Calculated properties

## orthorhombic SrRhSb2 in Cmcm
r2SCAN+rVV10 results
interband ε2 (0.5 eV): 61
interband ε2 (0.75 eV): 36
interband ε2 (1 eV): 24
interband ε2 (1.25 eV): 15
interband ε2 (1.5 eV): 14
interband ε2 (2 eV): 14

## Ta4NiRh in I422
DFT (r2SCAN) results
interband ε2 (3 eV): 18
interband ε2 (5 eV): 12

## TiFeCo2Ir2Al2 in P-4m2
DFT (r2SCAN) results
interband ε2 (0.5 eV): 20
interband ε2 (0.75 eV): 9.7
interband ε2 (1 eV): 13
interband ε2 (1.25 eV): 15
interband ε2 (1.5 eV): 16
interband ε2 (2 eV): 25

## ScTi2NiIr2Al3 in Amm2
DFT (r2SCAN) results
interband ε2 (0.5 eV): 34
interband ε2 (0.75 eV): 22
interband ε2 (1 eV): 31
interband ε2 (1.25 eV): 43
interband ε2 (1.5 eV): 42
interband ε2 (2 eV): 24

## hexagonal La3Mg3Pt2In in P-62m
DFT (r2SCAN) results
interband ε2 (3 eV): 8.8
interband ε2 (5 eV): 6.6

## Sr2Pd3AgGe4 in P-4m2
DFT (r2SCAN) results
interband ε2 (3 eV): 3.8
interband ε2 (5 eV): 6.8

## tetragonal Ac2MgGa7 in P-4m2
DFT (r2SCAN) results
interband ε2 (3 eV): 21
interband ε2 (5 eV): 5.3

## monoclinic Ca2AgAu in P21/m
DFT (r2SCAN) results
interband ε2 (0.5 eV): 42
interband ε2 (0.75 eV): 39
interband ε2 (1 eV): 27
interband ε2 (1.25 eV): 17
interband ε2 (1.5 eV): 12
interband ε2 (2 eV): 9.8